Computed values

According to r²SCAN+rVV10, BiSb7Te12 (C2/m, no. 12) has a magnetic moment per formula unit of 0.00 μB.
At the WC level, CaFeO2 (P4/mmm) (remark: other calculations of this phase find no net moment) shows a magnetic moment per formula unit of 3.03 μB.
At the r²SCAN+U level, BaNiO6Te (P312, no. 149) shows a magnetic moment per formula unit of 0.00 μB.
According to DFT-r2SCAN, Co5Fe3Ti4 (P-6m2, no. 187) has a magnetic moment per formula unit of 9.81 μB.
At the r²SCAN+rVV10 level, Ag2CdSe4Sn (Pm, no. 6) shows a magnetic moment per formula unit of 0.00 μB.
At the r²SCAN+U level, MgV3O4 (R-3m) shows a magnetic moment per formula unit of 0.00 μB.
According to DFT-PBEsol, CdCu5Se4Sn2Te4 (P-42m, no. 111) has a magnetic moment per formula unit of 0.00 μB.
At the DFT (LDA) level, CoNi3SiV3 (Pm, no. 6) (remark: another spin order may be lower) shows a magnetic moment per formula unit of 1.17 μB.
At the N12 level, F12In4MoNa2W (I4/mmm, no. 139) (remark: doubtful: a missing or small moment may come from starting with too little spin, or none) shows a magnetic moment per formula unit of 0.00 μB.
At the PBEsol+SOC level, CCo3Pu (Pm-3m, no. 221) (remark: doubtful) shows a magnetic moment per formula unit of 0.04 μB.
At the DFT-r2SCAN level, terbium trihydride (Pm-3n, no. 223) (remark: 4f moments left out) shows a magnetic moment per formula unit of 0.00 μB.
According to r²SCAN+rVV10, In2PSb (P-4m2, no. 115) has a magnetic moment per formula unit of 0.00 μB.
According to DFT-r2SCAN, NaAlSi3O8 (P-4) has a magnetic moment per formula unit of 0.00 μB.
According to DFT-r2SCAN, CoNbSn (F-43m, no. 216) has a magnetic moment per formula unit of 0.00 μB.
According to DFT-HSE06, O4SbTa (P21/c, no. 14) has a magnetic moment per formula unit of 0.00 μB.
According to r²SCAN+U, C6Ca3Fe2MgO18 (P-1, no. 2) has a magnetic moment per formula unit of 0.00 μB.